{"formula": "Rb5BrCl4", "sg": "C2/m, #12", "xc": "r²SCAN+rVV10", "shear modulus [GPa]": 8.4, "Young's modulus [GPa]": 21.8, "Poisson ratio": 0.30, "density [g/cm³]": 2.99, "hydrostatic bulk modulus [GPa]": 17.9, "universal anisotropy index": 3.7}
{"formula": "Ni2PtSe4", "sg": "Fd-3m, #227", "xc": "DFT (r2SCAN)", "colour CIELAB (L*)": 79, "colour CIELAB (a*)": 5, "colour CIELAB (b*)": 7, "colour CIELAB (C*)": 9}
{"formula": "a-(Ta2O5)0.381(Nb2O5)0.263(HfO2)0.305(Al2O3)0.051", "xc": "r²SCAN with HSE06's shift", "remark": "a learned potential made the glass", "theoretical Tauc gap [eV]": 4.370, "refractive index at 633 nm": 2.111}
{"formula": "La2RhIn3", "sg": "Pmm2, #25", "xc": "DFT (r2SCAN)", "nearest neighbours (Rh–In) [Å]": 2.73, "nearest neighbours (In–In) [Å]": 2.87, "nearest neighbours (La–Rh) [Å]": 3.01, "nearest neighbours (La–In) [Å]": 3.23}
{"formula": "Sc3In3Ga2N8", "sg": "P2/m, #10", "case": "-1.2% biaxial strain in the (010) plane", "xc": "DFT (r2SCAN)", "lowest optical phonon at the zone centre (negative if imaginary) [cm⁻¹]": 101.5, "mean electronic relative permittivity": 8.338, "long-wavelength refractive index (mean over directions)": 2.888}
{"formula": "MgB4O7", "sg": "Iba2", "xc": "hybrid DFT (HSE06)", "theoretical band gap [eV]": 7.28}
{"formula": "MgZrCd", "sg": "P4/nmm, #129", "xc": "hybrid DFT (HSE06)", "lowest optical phonon at the zone centre (negative if imaginary) [cm⁻¹]": 64.59}
{"formula": "K7PbBi2B15O30", "sg": "R32, #155", "xc": "r²SCAN + SOC", "valence spin splitting [meV]": 0.00, "conduction spin splitting [meV]": 3}
{"formula": "anatase (TiO2)", "case": "titanium–oxygen divacancy (Vac_{Ti}–Vac_{O})", "xc": "DFT (r2SCAN)", "lowest energy found relative to the nearest pair (charge -2, 4.24 Å apart) [eV]": 1.16, "lowest energy found relative to the nearest pair (charge -2, 4.27 Å apart) [eV]": 1.23}
{"formula": "K3Rb3H4Cl2", "sg": "C2, #5", "xc": "r²SCAN+D4+SOC", "volume [Å³/atom]": 28.0}
{"formula": "Y6WO12", "sg": "R-3, #148", "measured": "formation enthalpy = -6694 kJ/mol", "xc": "DFT (r2SCAN)", "energy of formation [eV/atom]": -3.63}
{"formula": "KMg3In2", "sg": "Immm, #71", "xc": "DFT (r2SCAN)", "reflectance (450 nm) [%]": 66, "reflectance (550 nm) [%]": 63, "reflectance (633 nm) [%]": 57, "reflectance (650 nm) [%]": 56}